First-principles data

* P-6m2 WC(11-20) on R-3m LiPb(11-20): r²SCAN+rVV10 work of separation per unit area 2.37 J m⁻², minimum distance across the interface d_min 2.07 Å, contact potential Vc 0.96 eV
* CsRbSi2H4 [P1]: DFT (r2SCAN) static k value 6
* Sb4S3 [R-3m]: r²SCAN+SOC (remark: The undoped crystal's own electrons and holes change the coefficient by 10 μV/K or more up to 10²⁰ per cm³ at 300 K, up to 10²¹ at 600 K and up to 10²¹ at 900 K, and the second set's often at heavier doping and lower temperature too. Those values, of which some even have their sign reversed, hang on the overlap, and on giving electrons and holes the same relaxation time. r2SCAN can close a real gap. HSE06 gives these bands no gap) intrinsic Seebeck coefficient along the a axis at 300 K 33 μV K⁻¹, intrinsic Seebeck coefficient along the a axis at 600 K 45 μV K⁻¹, intrinsic Seebeck coefficient along the a axis at 900 K 36 μV K⁻¹
* CaNi2GeSi [I4mm]: DFT (r2SCAN) unscreened plasma energy of the conduction electrons 5.37 eV, lowest plasmon excitation energy 16.28 eV, −ε1/ε2 at 633 nm 0.26, fraction of incident sunlight absorbed by an opaque specimen 40 %, VLT (10 nm film) 45 %, spectral width of the hyperbolic regime 0.00 eV
* Y3Rh2Ga9 [Immm]: DFT (r2SCAN) Vzz at the Rh nucleus -1.77 ×10²¹ V/m², Rh-site field-gradient asymmetry parameter 0.46
* Zr6Pb2O [P4/mnc]: DFT (r2SCAN) absorption cross section per particle volume (C_abs/V) for a small sphere immersed in water, 400 to 700 nm 15 μm²/μm³, absorption cross section per particle volume (C_abs/V) for a small sphere immersed in water, 700 to 1350 nm 4.9 μm²/μm³
* ZnSnP14 [Pnma], Si_P, Wyckoff 8d, x = 0.02, y = 0.58, z = 0.85: r²SCAN with HSE06 band edges donor level (1+/0) above Ev 0.30 eV, donor level (1+/0) below Ec 1.58 eV, acceptor level (0/1-) above Ev 0.59 eV, acceptor level (0/1-) below Ec 1.29 eV
* La2Pt3GaAl4 [P-4m2]: DFT (r2SCAN) average Bader volume of La 21.5 Å3, average Bader volume of Pt 33.0 Å3, average Bader volume of Ga 22.2 Å3, average Bader volume of Al 8.3 Å3
* La4GeAsS2 [P2/m]: r²SCAN+rVV10 magnitude of CQ(As) 13.4 MHz, highest As NQR frequency 6.97 MHz
* Ca3PdGa3Ge2 [P-62m]: DFT (r2SCAN) (remark: metallic, and in good metals electrons carry most of the heat) B/G 1.43, longitudinal wave velocity 4.94 km/s, transverse wave speed cT 2.97 km/s, average acoustic velocity 3.28 km/s, ΘD 359 K, κph,min 0.81 W/m·K
* HfNbMo2 [Pm]: PET-OMat-S (machine-learned potential) minimum optical phonon frequency ω_min at the Γ point (imaginary modes negative) 117.1 cm-1
* CsScMo2O8 [P-3m1], F on O's site, site 2d at 1/3 2/3 0.06, in the growth that favours it most: r²SCAN with HSE06 band edges (remark: further charges may be stable) charge-state +1 formation energy (EF at the VB maximum) -2.40 eV, charge-state 0 formation energy (EF at the VB maximum) 1.57 eV
* Ca3MgTi2O8 [P21/c]: DFT (r2SCAN) mass density 3.14 g/cm^3, energy relative to the most stable decomposition products 37 meV atom⁻¹, cohesive energy (E_coh) 6.17 eV per atom
* B2 TiRu [Pm-3m], -3% uniaxial strain along [111]: SevenNet-l3i5 (machine-learned potential) minimum optical phonon frequency ω_min at the Γ point (imaginary modes negative) 139.6 cm-1
* MnRh3Ga2 [P-3m1]: DFT (r2SCAN) nearest-neighbour bond length d(Rh–Ga) 2.56 Å, nearest-neighbour bond length d(Mn–Rh) 2.61 Å
* Ag2Ta2O3F6 [P212121]: DFT (r2SCAN) E_above_hull 0.0 meV atom⁻¹, cohesive energy (E_coh) 5.44 eV per atom, mass density 6.68 g/cm^3, ΔEf with SOC -2.710 eV per atom